DFT results

Compound, Space group, Case, Theory, Median phonon MFP for thermal transport [nm], Median velocity of the phonons responsible for heat conduction [km/s], Median lifetime of heat-carrying phonons [ps]
W3MoSe4S4, "P3m1, #156", T/K = 300, r2SCAN+rVV10, 250, 2.8, 58
Cu2MnSiTe4, I-42m, at 600 K, r2SCAN+rVV10, 62, 1.9, 27
Al2WO6, "P42/mnm, #136", T/K = 300, r2SCAN, 63, 3.8, 14
Ca3Cu2O4Br2, "I4/mmm, #139", T/K = 300, r2SCAN+rVV10, 6.8, 2.7, 3.1
BiTaO4, Pnna, at 300 K, r2SCAN, 8.8, 1.9, 5.6
NbO(AsO4), P4/n, at 600 K, r2SCAN, 14, 3.1, 4.5
SmMoO4F, "P21/c, #14", T/K = 600, r2SCAN, 8.6, 2.3, 2.9
Ru(TeO3)2, "P21/c, #14", T/K = 300, r2SCAN, 42, 2.1, 17
Mn3AlTe6, "Pm, #6", T/K = 300, r2SCAN+rVV10, 22, 1.4, 14
ZnPtTeO6, "P42nm, #102", T/K = 300, r2SCAN, 64, 3.3, 17
NaNiIO6, P312, at 300 K, r2SCAN, 39, 3.5, 12
Ba2Se3, "Cmc21, #36", T/K = 300, r2SCAN+rVV10, 4.5, 1.5, 2.8
Ba2ZrTiO6, "Fm-3m, #225", T/K = 600, r2SCAN, 2.3, 3.3, 1.1
SrZnVF6, "P312, #149", T/K = 300, r2SCAN+U, 18, 2.4, 6.8
NaFeAs, "P4/nmm, #129", T/K = 300, r2SCAN, 21, 2.2, 9.1
BaMn2Bi2, "I4/mmm, #139", T/K = 300, r2SCAN+rVV10, 12, 1.3, 10